| formula | space group | functional | remark | result |
|---|---|---|---|---|
| Ge3Ga3Sb3Se2S | P31m | LDA | doubtful: it relaxed to a cell whose proportions differ from the given one's by over 8% | volume of the unit cell 302.6 Å³; number of formula units Z 1 |
| In2TeSe4 | C2/m | r2SCAN+rVV10 | - | volume of the unit cell 402.8 Å³; number of formula units Z 2 |
| Zr2NbSnS8 | P2/m | rVV10 | - | volume of the unit cell (Z = 1) 270.6 Å³ |
| Cs6Cu2Si2PoTe7 | P2_1 | HSE06 | - | volume of the unit cell (36 atoms) 1502 Å³; volume per atom 41.72 Å³ |
| HfMoN2 | P-6 | r2SCAN-L | - | volume of the unit cell (Z = 3) 139.1 Å³ |
| SrSnS3 | R3m | PET-OMat-S (machine-learned potential) | - | volume of the unit cell (hexagonal axes) 367.8 Å³; number of atoms in the cell 15 |
| Ru2CuNi | P4mm | MACE-MPA-0 (machine-learned potential) | - | volume of the unit cell 51.28 Å³; number of atoms in the cell 4; volume per atom 12.82 Å³ |
| GeI2 | R-3m | r2SCAN+rVV10 | - | volume of the unit cell (hexagonal axes, Z = 3) 321.5 Å³ |
| Mo3Nb | Cmcm | PBEsol | - | volume of the unit cell 252.9 Å³; number of atoms in the cell 16 |
| Pd2Au2MoTe5 | P1 | r2SCAN+rVV10 | - | volume of the unit cell 1862 Å³; number of atoms in the cell 80; volume per atom 23.28 Å³ |
| Pt5InSi | P4/mmm | LDA | - | volume of the unit cell (Z = 1) 108.3 Å³ |
| C14 ZrMn2 | - | PET-OMat-S (machine-learned potential) | - | volume of the unit cell (Z = 4) 172.3 Å³ |
| RhNiSi4 | R-3m | PBEsol | - | volume of the unit cell (hexagonal axes, 18 atoms) 251.3 Å³ |
| Ta2BeC | P63/mmc | r²SCAN | - | volume of the unit cell (8 atoms) 104.3 Å³ |
| Y3PtZn2 | P4/mmm | BLYP | - | volume of the unit cell 137.5 Å³; number of atoms in the cell 6; volume per atom 22.91 Å³ |
| Y2ScMg | P4mm | r2SCAN+SOC | - | volume of the unit cell (Z = 1) 114.0 Å³; volume per atom 28.51 Å³ |
| CaPbBi2As2O12 | C2 | MACE-MPA-0 (machine-learned potential) | - | volume of the unit cell 511.9 Å³; number of formula units Z 2; volume per atom 14.22 Å³ |
| NaNi2AlO6 | P2/m | r2SCAN+rVV10 | - | volume of the unit cell 214.8 Å³; number of atoms in the cell 20 |
| dolomite CaMg(CO3)2 | R-3 | PBE+D3 | - | volume of the unit cell (hexagonal axes) 323.1 Å³; number of formula units Z 3; volume per atom 10.77 Å³ |
| Nb5V | C2/m | r²SCAN | - | volume of the unit cell (Z = 2) 207.2 Å³ |
| TiV3In2 | Amm2 | PET-OMat-S (machine-learned potential) | - | volume of the unit cell (12 atoms) 202.5 Å³ |
| Sc2ZnIn | Fm-3m | SevenNet-0 (machine-learned potential) | - | volume of the unit cell 333.9 Å³; number of atoms in the cell 16 |
| Sc3Tl2InSe6 | C2/m | PET-MAD-S 1.6 (machine-learned potential) | - | volume of the unit cell (Z = 2) 623.5 Å³ |
| ordered WGe0.2Si0.8 | P4/mmm | r²SCAN | - | volume of the unit cell 142.2 Å³; number of atoms in the cell 10 |